{"formula": "tetragonal NbPd2Al", "sg": "P4/mmm, #123", "xc": "DFT-HSE06", "min. optical phonon freq. at Γ (imag. as negative) [1/cm]": 114.5}
{"formula": "orthorhombic sodium orthovanadate", "sg": "Pmn21, #31", "xc": "r2SCANh", "calculated lowest direct bandgap [eV]": 5.55, "density [g/cm^3]": 2.62, "decomposition energy ΔE_d (compound minus competing phases) [meV/atom]": -103, "expt.": "Na3VO4 (cubic): density = 2.722 g/cm³"}